{"formula": "I2Pb2Po", "sg": "R-3m", "xc": "r2SCAN+rVV10", "distance to the next valence band [eV]": 0.40}
{"formula": "cesium rubidium molybdenum oxide CsRbMoO4", "sg": "P2_1/m", "xc": "r2SCAN shifted to the HSE06 gap", "onset of direct absorption at 1 per μm [eV]": 6.17, "theoretical onset above band gap [eV]": 0.05, "onset of direct absorption at 10 per μm [eV]": 6.22, "direct absorption at 589 nm [per μm]": 0.00, "efficiency of an ideal solar cell 0.5 μm thick by direct absorption [%]": 0.0}